According to r²SCAN, La$_{2}$Rh$_{3}$AuGa$_{4}$ (P$\bar{4}$m2) has a states at the Fermi level of 0.81 per eV per atom.
At the r²SCAN level, ThCu$_{4}$Au (F$\bar{4}$3m) shows a states at the Fermi level of 0.51 per eV per atom.
According to r²SCAN, YMg$_{3}$Ag$_{2}$ (C2/m) has a states at the Fermi level of 0.57 per eV per atom.
According to r²SCAN, Mn$_{2}$Rh$_{3}$Pt$_{4}$ (C2/m) has a states at the Fermi level of 0.97 per eV per atom.
At the r²SCAN level, YSc$_{4}$Cu$_{5}$ (P4/mmm) shows a states at the Fermi level of 0.58 per eV per atom.
At the r²SCAN level, MgAg14Sb (Amm2) shows a states at the Fermi level of 0.25 per eV per atom.
According to r²SCAN, Hf$_{3}$Fe$_{2}$ (P4/mmm) has a states at the Fermi level of 0.58 per eV per atom.
At the r²SCAN level, Cu$_{2}$CrTi$_{3}$S$_{8}$ (R$\bar{3}$m) shows a states at the Fermi level of 0.33 per eV per atom.